DFT results

Crystal	Space group	Method	Wavelength at the reflectance minimum [nm]	Reflectance at the dip [%]
SrZn2Si2	P4/nmm, no. 129	DFT-r2SCAN	750	39